Computed values

Crystal & Space group & Method & Result & experiment \\
\hline
La$_{14}$MgSn & P4/mmm & DFT (r2SCAN) & density of states at the Fermi level with spin-orbit coupling 1.03 per eV per atom & - \\
ZrFe$_4$Pt & F$\bar{4}$3m & DFT (r2SCAN) & density of states at the Fermi level with spin-orbit coupling 0.92 per eV per atom; cohesion energy calculated with SO coupling 5.14 eV atom⁻¹ & - \\
Ca$_5$Rh$_2$Au$_2$ & Cmce & DFT (r2SCAN) & density of states at the Fermi level with spin-orbit coupling 0.46 per eV per atom & - \\
La5Sn2Bi2 & Cmce & r²SCAN+rVV10 & density of states at the Fermi level with spin-orbit coupling 0.66 per eV per atom & - \\
Ti$_5$TaOs$_4$ & P4/mmm & DFT (r2SCAN) & density of states at the Fermi level with spin-orbit coupling 0.41 per eV per atom; cohesion energy calculated with SO coupling 6.83 eV atom⁻¹ & - \\
Ni$_2$AuSe$_4$ & P$\bar{1}$ & DFT (r2SCAN) & density of states at the Fermi level with spin-orbit coupling 0.58 per eV per atom & - \\
CaLa$_2$SnO & P4/mmm & r²SCAN+rVV10 & density of states at the Fermi level with spin-orbit coupling 0.74 per eV per atom & - \\
YNi$_4$Pt & Cmmm & DFT (r2SCAN) & density of states at the Fermi level with spin-orbit coupling 0.70 per eV per atom; cohesion energy calculated with SO coupling 5.05 eV atom⁻¹ & - \\
Ca$_3$W$_2$N$_6$ & I4/mmm & DFT (r2SCAN) & density of states at the Fermi level with spin-orbit coupling 0.08 per eV per atom; cohesion energy calculated with SO coupling 5.65 eV atom⁻¹ & - \\
Ca$_2$Pt$_3$Sn & R$\bar{3}$m & DFT (r2SCAN) & density of states at the Fermi level with spin-orbit coupling 0.49 per eV per atom & - \\
MnPt3Al2 & Imma & DFT (r2SCAN) & density of states at the Fermi level with spin-orbit coupling 0.30 per eV per atom; cohesion energy calculated with SO coupling 5.24 eV atom⁻¹ & - \\
Bi$_3$As & R3m & r²SCAN+rVV10 & density of states at the Fermi level with spin-orbit coupling 0.09 per eV per atom & - \\
Sn4Te3Se & Cmmm & r²SCAN+rVV10 & density of states at the Fermi level with spin-orbit coupling 0.016 per eV per atom & - \\
NiIrGe$_2$ & Pmc2$_1$ & DFT (r2SCAN) & density of states at the Fermi level with spin-orbit coupling 0.29 per eV per atom & - \\
V$_6$SnGe & Amm2 & DFT (r2SCAN) & density of states at the Fermi level with spin-orbit coupling 0.73 per eV per atom & - \\
La2Ni4PtSb3 & P-4m2 & DFT (r2SCAN) & density of states at the Fermi level with spin-orbit coupling 0.70 per eV per atom & - \\
NiPt$_3$Al$_2$ & Cmmm & DFT (r2SCAN) & density of states at the Fermi level with spin-orbit coupling 0.38 per eV per atom; cohesion energy calculated with SO coupling 5.35 eV atom⁻¹ & - \\
Y$_2$SnN & P6$_3$/mmc & DFT (r2SCAN) & density of states at the Fermi level with spin-orbit coupling 0.29 per eV per atom & - \\
ScPtP & Pnma & DFT (r2SCAN) & density of states at the Fermi level with spin-orbit coupling 0.05 per eV per atom; cohesion energy calculated with SO coupling 5.52 eV atom⁻¹ & - \\
SrAg2TeSe4 & Imma & r²SCAN+rVV10 & density of states at the Fermi level with spin-orbit coupling 0.21 per eV per atom & - \\
CuPtTe$_4$ & P2/m & r²SCAN+rVV10 & density of states at the Fermi level with spin-orbit coupling 0.58 per eV per atom & - \\
Hf$_2$FePd & P4/mmm & DFT (r2SCAN) & density of states at the Fermi level with spin-orbit coupling 0.76 per eV per atom & - \\
MgCoSn$_2$ & Cmcm & DFT (r2SCAN) & density of states at the Fermi level with spin-orbit coupling 0.38 per eV per atom & - \\
V$_7$Ir$_6$ & R$\bar{3}$m & DFT (r2SCAN) & density of states at the Fermi level with spin-orbit coupling 0.75 per eV per atom; cohesion energy calculated with SO coupling 5.79 eV atom⁻¹ & - \\
ZrTa$_2$Si & Cmcm & DFT (r2SCAN) & density of states at the Fermi level with spin-orbit coupling 0.59 per eV per atom; cohesion energy calculated with SO coupling 6.83 eV atom⁻¹ & - \\
PuNi$_2$GeH & Cmcm & DFT (r2SCAN) & density of states at the Fermi level with spin-orbit coupling 0.71 per eV per atom & - \\
Sc3RhPdPtGa3 & P-6 & DFT (r2SCAN) & density of states at the Fermi level with spin-orbit coupling 0.65 per eV per atom & - \\
NdTe$_2$ (neodymium ditelluride) & P4/nmm & r²SCAN+rVV10 & density of states at the Fermi level with spin-orbit coupling 0.19 per eV per atom & - \\
La$_3$Ir$_2$Si$_4$ & C2/m & DFT (r2SCAN) & density of states at the Fermi level with spin-orbit coupling 0.60 per eV per atom; cohesion energy calculated with SO coupling 5.74 eV atom⁻¹ & - \\
YPt$_3$Al$_9$ & R32 & DFT (r2SCAN) & density of states at the Fermi level with spin-orbit coupling 0.14 per eV per atom; cohesion energy calculated with SO coupling 4.87 eV atom⁻¹ & - \\
Ta$_2$NiTe$_6$ & C2/m & r²SCAN+rVV10 & density of states at the Fermi level with spin-orbit coupling 0.29 per eV per atom & - \\
Ta$_2$C (tantalum hemicarbide) & P$\bar{3}$1m & DFT (r2SCAN) & density of states at the Fermi level with spin-orbit coupling 0.28 per eV per atom; cohesion energy calculated with SO coupling 8.20 eV atom⁻¹ & Ta2C (hexagonal): cohesive energy 8.58 eV per atom (atomization energy from thermochemical data at 298 K) \\